Calculated properties

InRuO4 [P21/c]
functional: r2SCAN (on a learned potential's structures, which DFT didn't relax again where its forces were small, with any size correction from that potential's own relaxations)
remark: here with no correction for the supercell's size
migration barrier for O by vacancies in all three directions: 1.75 eV